r²SCAN gives HfCr3Ge2 in P63/mmc a states at Fermi level with spin-orbit coupling of 0.41 per eV per atom.

r2SCAN+U+rVV10 predicts that monoclinic InMoF6 in C2/m has a net moment of 0.0 μB/atom.

r²SCAN predicts that monoclinic Li3Ba2NbN4 in C2/c has a field gradient Vzz (Ba) of 10.8 ×10²¹ V/m², a field gradient's asymmetry (Ba) of 0.70, a quadrupole coupling size (Ba) of 61.5 MHz, a highest NQR line (Ba) of 33.2 MHz, a field gradient Vzz (Nb) of 1.42 ×10²¹ V/m² and a field gradient's asymmetry (Nb) of 0.32.

r²SCAN gives Sr2PtO4 in Cmmm a mean electronic relative permittivity of 4.047 and a long-wavelength refractive index (mean over directions) of 2.012.